Simulation summary

When CaBi2HfO6 (R3) is calculated with hybrid DFT (HSE06), the calculated band gap E_g is 4.28 eV.